{"compound": "CoK₂RbH₆", "space_group": "Fm3̄m", "method": "r²SCAN", "m_e* [m₀]": 0.70}
{"compound": "ThBaBr₆", "space_group": "Pmma", "system": "v_Br, site 2f at 0.25 0.5 0.04", "method": "r²SCAN+rVV10 with HSE06 band edges", "remark": "further charges may be stable", "zero-phonon transition energy for hole capture by the q = 0 defect [eV]": 3.22, "relaxation energy E_rel (hole capture, initial charge 0) [eV]": 0.58, "avg. phonon energy (h⁺ capture at q = 0) [meV]": 18, "lower limit on the Huang–Rhys factor for hole capture by a center of charge 0": 32.6, "classical energy barrier for hole capture by multiphonon emission at charge 0 [eV]": 3.02, "luminescence band maximum for radiative capture of a hole by the defect with charge 0 [eV]": 2.65}
{"compound": "glassy Ge₃₁As₂₅Sb₁₃Te₃₁", "method": "r²SCAN+rVV10", "remark": "a learned potential made the glass", "dens. [g/cm^3]": 5.49}
{"compound": "Zr2CuIn", "space_group": "P4/mmm", "method": "r²SCAN", "real dielectric function ε_1(633 nm)": -1.6, "imaginary part of the dielectric constant at a wavelength of 633 nm": 14}